Calculated properties

Within r²SCAN, the niobium selenide Nb2Se (#12) (calculated at 600 K) is found to have a median mean free path (MFP) of heat-conducting phonons of 13 nm, a thermal-conductivity-weighted median phonon group velocity of 2.6 km/s and a median lifetime of the phonons responsible for heat conduction of 5.3 ps.

the vanadium nickel arsenide VNiAs (#189) was studied in r²SCAN, where its average volume of vanadium atoms by Bader partitioning equals 10.5 Å^3, its average volume of nickel atoms by Bader partitioning equals 11.8 Å^3 and its average volume of arsenic atoms by Bader partitioning equals 17.4 Å^3.

Within r²SCAN, ZrAuIn (F-43m) (at 600 K) is found to have a wavenumber below which vibrational modes carry 50% of the heat current of 53 cm⁻¹ and a wavenumber below which vibrational modes carry 90% of the heat current of 125 cm⁻¹.

the Pd-Zn-In compound Pd5Zn2In (#139) was studied in r²SCAN, where its number of 4d electrons per palladium atom in filled states equals 9.5, its occupied Pd 4d band centre relative to EF equals -2.93 eV, its number of 3d electrons per zinc atom in filled states equals 10, its occupied Zn 3d band centre relative to EF equals -7.39 eV, its number of 5s electrons per indium atom in filled states equals 1.2 and its occupied In 5s band centre relative to EF equals -6.08 eV.

Within r²SCAN+rVV10, CaGaBi2 (P4/nmm) is found to have a real relative permittivity (n² − k²) at 633 nm of -0.70 and a dielectric loss factor ε″ at 633 nm wavelength of 37.

Within r²SCAN, a (010)-oriented surface of calcium vanadium oxide CaV4O6 (#63) (2 O termination above O) is found to have an E_surf of 1.95 J/m².

VWO4 (Pna21) was studied in r²SCAN+U, where its convex hull distance ΔE_hull equals 48 meV atom⁻¹ and its ρ_calc equals 7.77 g/cm³.

Within HSE06, MgCd3Zn2Se6 (Cm) (-1.5% biaxial strain in the (001) plane, other dimensions held) is found to have a calculated VBM–CBM gap of 2.04 eV.

the Rh-Pt-Zn compound RhPt3Zn (#63) was studied in r²SCAN, where its cell volume per atom equals 14.6 A^3/atom.

Within PBEsol, the barium tin oxide Ba3Sn2O7 (#65) (biaxially strained by +2% in the (001) plane, cell otherwise fixed) is found to have a static dielectric constant ε0 of 31.5.

Within r²SCAN, the Ca-Ag-Al compound Ca6Ag2Al (#69) is found to have a fraction of daylight transmitted by a 10-nm-thick film of 59 %, a spectral width of the hyperbolic regime of 0.00 eV and an average interband ε₂ between 800 and 2500 nm of 33.

Mg5S4Te (#119) (-2% equibiaxial strain in (001)) was studied in PBEsol, where its calculated lowest direct bandgap equals 1.761 eV.